LDA predicts that rhombohedral RbGeP (R3m) has a lowest Γ-point phonon frequency excluding acoustic modes (imaginary reported as negative) of 79.11 1/cm.
HSE06+D3 gives MgTe (R-3m) (-2% uniaxial strain along [11-20]) a lowest Γ-point phonon frequency excluding acoustic modes (imaginary reported as negative) of 61.25 1/cm.
PBEsol gives tetragonal Al$_6$P$_5$As (P$\bar{4}$m2) (+1.6% strain applied along the [001] axis) a lowest Γ-point phonon frequency excluding acoustic modes (imaginary reported as negative) of 75.86 1/cm, a κ$_l$,avg (300 K) of 42.12 W/mK, a κ$_L$ (⊥ c, 300 K) of 48.00 W/mK, a c-axis component of the lattice thermal conductivity tensor at 300 K of 30.36 W/mK and an average lattice thermal conductivity of the isotopically pure crystal at 300 K of 42.12 W/mK.
HSE06 predicts that orthorhombic VWRhPt (Pmmm) has a lowest Γ-point phonon frequency excluding acoustic modes (imaginary reported as negative) of 113.8 1/cm.
LDA predicts that CdZnGe2Bi4 (I-4) has a lowest Γ-point phonon frequency excluding acoustic modes (imaginary reported as negative) of 24.36 1/cm.
r2SCAN predicts that trigonal CsLiTeCl$_6$ (P312) has a lowest Γ-point phonon frequency excluding acoustic modes (imaginary reported as negative) of 36.76 1/cm, an average high-frequency dielectric constant of 2.876, a zero-frequency electronic refractive index (directional average) of 1.696 and a n$_e$ − n$_o$ of -0.116.
SevenNet-l3i5 (machine-learned potential) predicts that LaCu2BiO2S2 (P4mm) has a lowest Γ-point phonon frequency excluding acoustic modes (imaginary reported as negative) of 37.95 1/cm.
PET-OMat-S (machine-learned potential) gives tetragonal Cs$_4$TeHI (I4mm) a lowest Γ-point phonon frequency excluding acoustic modes (imaginary reported as negative) of 23.23 1/cm.
GFN1-xTB (tight binding) gives Ga4AlP5 (I-4) a lowest Γ-point phonon frequency excluding acoustic modes (imaginary reported as negative) of 99.38 1/cm.
HSE06 predicts that hexagonal FeGa$_2$Si (P6$_3$/mmc) ((0001) plane strained biaxially by -3.6%, remaining dimensions unchanged) has a lowest Γ-point phonon frequency excluding acoustic modes (imaginary reported as negative) of 119.9 1/cm.
PBEsol gives monoclinic Ca$_4$YScSe$_6$ (C2/m) a lowest Γ-point phonon frequency excluding acoustic modes (imaginary reported as negative) of 97.60 1/cm.
PET-OMAD-S (machine-learned potential) gives rhombohedral CsNa$_2$InCl$_6$ (R3) a lowest Γ-point phonon frequency excluding acoustic modes (imaginary reported as negative) of 58.60 1/cm.
PBEsol gives Pb8S3SeTe4 (R-3m) a lowest Γ-point phonon frequency excluding acoustic modes (imaginary reported as negative) of 28.79 1/cm, a κ$_l$,avg (300 K) of 1.198 W/mK, a κ$_L$ (⊥ c, 300 K) of 1.095 W/mK, a c-axis component of the lattice thermal conductivity tensor at 300 K of 1.402 W/mK and an average lattice thermal conductivity of the isotopically pure crystal at 300 K of 1.200 W/mK.
PET-OMAD-S (machine-learned potential) gives tetragonal MgCd$_2$ZnS$_4$ (P$\bar{4}$2m) a lowest Γ-point phonon frequency excluding acoustic modes (imaginary reported as negative) of 53.27 1/cm, a κ$_l$,avg (300 K) of 10.48 W/mK, a κ$_L$ (⊥ c, 300 K) of 10.96 W/mK, a c-axis component of the lattice thermal conductivity tensor at 300 K of 9.534 W/mK and an average lattice thermal conductivity of the isotopically pure crystal at 300 K of 10.95 W/mK.
r2SCAN gives tetragonal Y$_6$Cu$_2$AlIn$_3$ (I4mm) a lowest Γ-point phonon frequency excluding acoustic modes (imaginary reported as negative) of 39.02 1/cm.
SevenNet-l3i5 (machine-learned potential) predicts that trigonal Ca$_2$Au$_2$PSb (P3m1) has a lowest Γ-point phonon frequency excluding acoustic modes (imaginary reported as negative) of 45.12 1/cm.
r2SCAN gives cubic mercury telluride (F$\bar{4}$3m) (biaxial ε$_∥$ = +1.5%, (110) plane) a lowest Γ-point phonon frequency excluding acoustic modes (imaginary reported as negative) of 94.22 1/cm.
PET-MAD-S 1.6 (machine-learned potential) gives trigonal Cu$_2$Al$_3$ (P$\bar{3}$m1) (+2% strain applied along the [11$\bar{2}$0] axis) a lowest Γ-point phonon frequency excluding acoustic modes (imaginary reported as negative) of 115.2 1/cm.
r2SCAN gives tetragonal Sr$_2$MnO$_2$F$_2$ (I4/mmm) (remark: not the ground state; doubtful: the run may have ended in a false, metastable or unconverged electronic or spin state) a lowest Γ-point phonon frequency excluding acoustic modes (imaginary reported as negative) of 122.6 1/cm.
PET-OMat-S (machine-learned potential) gives tetragonal TaPt$_8$ (I4/mmm) (+0.8% strain applied along the [100] axis) a lowest Γ-point phonon frequency excluding acoustic modes (imaginary reported as negative) of 86.15 1/cm.
PBEsol predicts that In5GaAs6 (P-4m2) has a lowest Γ-point phonon frequency excluding acoustic modes (imaginary reported as negative) of 38.21 1/cm and a κ$_L$ (⊥ c, 300 K) of 15.17 W/mK.
PBEsol predicts that rhombohedral In$_2$Ga$_3$NAs$_4$ (R3m) has a lowest Γ-point phonon frequency excluding acoustic modes (imaginary reported as negative) of 34.50 1/cm.
r2SCAN gives rutile VO2 (P42/mnm) (+2% uniaxial strain along [110], other dimensions held) a lowest Γ-point phonon frequency excluding acoustic modes (imaginary reported as negative) of -287.9 1/cm.
PBEsol predicts that tetragonal CrNi$_4$ (I4/m) has a lowest Γ-point phonon frequency excluding acoustic modes (imaginary reported as negative) of 213.3 1/cm.